Computed values

XeIF₇ (001) with a Cu (100) overlayer by r2SCAN+rVV10 (remark: this method failed a lab check: work of separation) => separation work 1.37 J/m2
MgNiMnO(PO₄)₂ (#62) by r2SCAN+U => local magnetic moment on Ni -1.69 μB, local magnetic moment on Mn 2.33 μB
Y2ScInN4 (P4/mmm) by BEEF-vdW => wavenumber of the lowest-lying optical phonon at the Brillouin zone centre (negative if imaginary) -171.8 cm^-1
Si₄B₃₀As₄P (#2) by r2SCAN+rVV10 => modulus of elasticity 324 GPa
TiIrCoAl (#216) by r2SCAN+rVV10 => mean atomic volume 13 A^3/atom
Ag3Au2In (C2/c) by DFT (r2SCAN) => per-atom electron population of the occupied Ag(4d) states 9.8, occupied Ag 4d band centre relative to E_F -4.92 eV, per-atom electron population of the occupied Au(5d) states 9.7, occupied Au 5d band centre relative to E_F -4.42 eV, per-atom electron population of the occupied In(5s) states 1.4, occupied In 5s band centre relative to E_F -5.81 eV
Nd₂BiO₂ (#139) by DFT (r2SCAN) => DOS at E_F with SOC 0.16 per eV per atom
Cu₃Ag (#12) by DFT (r2SCAN) => absorption cross section per unit volume of a small sphere in water from 400 to 700 nm 30 μm²/μm³, absorption cross section per unit volume of a small sphere in water from 700 to 1350 nm 1.0 μm²/μm³
ZrRhIrSn (#119) by DFT (r2SCAN) => lightness (L*) 78, redness (a*) 2, colour coordinate b* -3, chroma in the CIE L*a*b* colour space 4
CrSbO₄ (#65), temp. 600 K by r2SCAN+U => median group speed of heat-carrying modes in the direction of best heat conduction 3.7 km/s, median phonon scattering time for heat-carrying modes in the direction of best heat conduction 5.8 ps
TiRu (100) with a Mo₂N (001) overlayer by r2SCAN+rVV10 => separation work 5.69 J/m2, d_min (film–substrate) 2.01 Å, Φ(film) − Φ(substrate) -0.355 eV
RhPt2Zn3 (P4/mmm) by DFT (r2SCAN) => calculated band gap E_g 0.0 eV
amorphous germanium-antimony-selenium (29 at.% Ge, 38 at.% Sb and 33 at.% Se) by r2SCAN+rVV10 (remark: a learned potential made the glass; this method failed its lab check; its conductivities tend to be low) => Allen–Feldman (AF) thermal conductivity at T = 300 K 0.166 W m⁻¹ K⁻¹, thermal diffusivity α at 300 K 0.121 mm²/s
Cu2ZnSnTe2Se2 (Fmm2) by r2SCAN+rVV10 => average on-site force constant of Cu 68 N/m, average on-site force constant of Zn 84 N/m, average on-site force constant of Sn 154 N/m, average on-site force constant of Te 132 N/m, average on-site force constant of Se 121 N/m
antiperovskite Mg₃AsN by AMSET without the carriers' screening of phonons (r2SCAN's bands fitted to HSE06's, with spin-orbit coupling) => hole mobility at 600 K (AMSET) 14 cm2/V·s, maximum p-type power factor at 600 K from AMSET 7.1 μW/(cm K²), AMSET thermopower at 600 K for 10¹⁹ cm⁻³ hole doping 344 uV/K, dimensionless figure of merit at 600 K, optimized over hole concentration, for an assumed phonon thermal conductivity 0.27, hole drift mobility along the second-best axis at T = 600 K from AMSET 14 cm2/V·s, Fröhlich scattering rate for holes in the pristine material at 600 K 194.4 per ps
Na3AlP2 (Ibam) by DFT (r2SCAN) => electron DOS effective mass 0.81 m₀, CB effective density of states at 300 K 1.8e+19 per cm³, spacing of the two lowest CBs 0.18 eV, hole effective mass m_p* 1.7 m₀, density-of-states mass m_d* for holes 4.2 m₀, valence-band effective DOS at 300 K 2.2e+20 per cm³
A15 V3Ir (Pm-3n) by DFT (r2SCAN) => average phonon frequency of the V atoms 248 cm^-1, average phonon frequency of the Ir atoms 140 cm^-1
Pt–ZnO (10-10) interface by r2SCAN with HSE06 band edges (remark: this method failed its lab check) => Schottky barrier to the conduction band 0.70 eV, Schottky barrier to the valence band 1.80 eV; vs expt.: Pt on ZnO: Schottky barrier for electrons 0.75 eV (300 K, vacuum cleaved, photoresponse)
SrC2O2N2 (R3c), N on O's site, site 18b at 0.14 0.43 0.81 by r2SCAN with HSE06 band edges => charge-state transition level (0/+1) referenced to the VBM 0.65 eV, charge-state transition level (0/+1) under the CBM 4.73 eV, charge-state transition level (−1/0) referenced to the VBM 2.43 eV, charge-state transition level (−1/0) under the CBM 2.95 eV
LiAu₂Sn₂ (#59) by DFT (r2SCAN) => calculated band gap E_g 0.0 eV
MgZr₃Rh₂ (#99) by DFT (r2SCAN) => principal EFG component V_zz at the Mg site 0.14 ×10²¹ V/m², η_Q(Mg) 0.00, modulus of the magnesium nuclear quadrupole coupling e²Qq/h 0.670 MHz, highest-frequency Mg NQR line 0.201 MHz
NiCu4 (I4/mmm) by DFT (r2SCAN) => μ_0M 0.011 T, spin polarisation at the Fermi level -3 %
Rb₂AlH₂F₃ (#65) by hybrid DFT (HSE06) => calculated lowest direct bandgap 5.75 eV, calculated band gap with SOC 5.75 eV
YInCu₂Te₄ (#10) by MACE-MPA-0+D3(BJ) (machine-learned potential) => Hill shear modulus 17.08 GPa, Hill-averaged Young's modulus 45.21 GPa, VRH Poisson's ratio 0.323, longitudinal acoustic velocity (polycrystalline average) 3.164 km/s, polycrystalline transverse sound velocity 1.617 km/s, elastic-constant Debye temperature T_D 180.4 K
TiPdZn₂ (#216), point defect Ag_Pd, 1/8 substitution by OFR2 => density of states within about 0.4 eV of the Fermi energy 0.443 states/eV per atom
La₃Ga₄Cl (#140), n-type carriers by HSE06 + spin-orbit coupling => maximum power factor per unit relaxation time (PF/τ) at 300 K 0.26 ×10¹⁰ W/(m K² s), maximum power factor per unit relaxation time (PF/τ) at 600 K 0.16 ×10¹⁰ W/(m K² s)
pyrochlore La₂Zr₂O₇, point defect V_O, site (0.42, 0.12, 0.12), multiplicity 48, Wyckoff letter f by DD-RSH-CAM (remark: further charges may be stable) => charge-state transition level (+1/+2) referenced to the VBM 4.52 eV, charge-state transition level (+1/+2) under the CBM 2.20 eV, charge-state transition level (0/+1) referenced to the VBM 5.23 eV, charge-state transition level (0/+1) under the CBM 1.50 eV, charge-state transition level (−1/0) referenced to the VBM 5.54 eV, charge-state transition level (−1/0) under the CBM 1.18 eV
ScW₄O₁₂ (#12) by r2SCAN+U => Sc 3d contribution to N(E_F) in states per eV per Sc atom 0.011, W 5d contribution to N(E_F) in states per eV per W atom 0.33, O 2p contribution to N(E_F) in states per eV per O atom 0.026
In₂AsP–a-Sc₀.₇Zr₀.₃O₁.₆₅ interface by r2SCAN with hybrid band edges (remark: a learned potential made the glass; this method failed its lab check) => conduction band offset (insulator relative to the semiconductor) 2.983 eV, valence band offset (barrier for holes) 2.099 eV
Ti₃Nb₃Sb₂ (#155) by DFT (r2SCAN) => average interband ε₂ between 800 and 2500 nm 38
CaFe₂Ni₃ (#191) by DFT (r2SCAN) (remark: metallic, and in good metals electrons carry most of the heat) => ratio of bulk to shear moduli (K/G) 1.76, longitudinal speed of sound 5.94 km/s, sound velocity v_T (shear mode) 3.38 km/s, average sound speed v_avg 3.76 km/s, Θ_D 462 K, minimum lattice thermal conductivity 1.2 W m⁻¹ K⁻¹
Cu2ZnSiSSe3 (Cm), In substituting for Zn, 1 in 4 by DFT (PBEsol) => substitution energy 1.2 eV